{"compound": "Sc3NbO", "space_group": "Pm-3m", "method": "MS-PBEl", "average volume per atom [Å3/atom]": 18}
{"compound": "Hf2Mo2C3N", "space_group": "Pmmm, No. 47", "method": "BEEF-vdW", "density of states N(E) averaged over approximately EF ± 0.2 eV [states/eV per atom]": 0.359}
{"compound": "cesium hydrogen difluoride", "space_group": "P63/mmc, No. 194", "method": "GGA-PBEsol", "remark": "doubtful", "hole conductivity effective mass (directional harmonic mean) [m_0]": 4.227}
{"compound": "Hf2V3Ge", "space_group": "P63/mmc", "method": "r²SCAN", "hafnium 5d occupation number per atom": 3.0, "centre of gravity of the occupied Hf 5d states with respect to the Fermi energy [eV]": -1.66, "vanadium 3d occupation number per atom": 3.9, "centre of gravity of the occupied V 3d states with respect to the Fermi energy [eV]": -1.37, "germanium 4s occupation number per atom": 1.4, "centre of gravity of the occupied Ge 4s states with respect to the Fermi energy [eV]": -9.25}
{"compound": "delafossite silver aluminum oxide", "space_group": "R-3m, No. 166", "system": "chromium-for-aluminum substitution (Cr_Al), 1 out of 16", "method": "r²SCAN", "a [Å]": 2.887, "lattice parameter c [Å]": 18.40, "mean distance between the dopant and its 6 nearest neighbours [Å]": 1.982, "volume change per atom [%]": 0.528}
{"compound": "La2IrTe", "space_group": "R3m, No. 160", "method": "r2SCAN+rVV10", "density of states at the Fermi energy including spin-orbit interaction [per eV per atom]": 0.81}
{"compound": "Hf5CuSb3", "space_group": "P63/mcm, No. 193", "method": "r²SCAN", "average Hf vibrational frequency ωav [1/cm]": 115, "average Cu vibrational frequency ωav [1/cm]": 157, "average Sb vibrational frequency ωav [1/cm]": 145}
{"compound": "Pb4Sn3Se2Te5", "space_group": "R3m, No. 160", "system": "-0.75% isotropic strain within the (0001) plane", "method": "PET-OMat-S (machine-learned potential)", "strain energy per atom [meV atom⁻¹]": 0.523, "mean biaxial stress (tension positive) [GPa]": -0.351}